MoNi<sub>9</sub>Ge<sub>2</sub> (P4/mmm)
functional: r²SCAN
heat of formation: -0.14 eV/atom

CuVF4 (Immm)
functional: r2SCAN+U
heat of formation: -2.32 eV/atom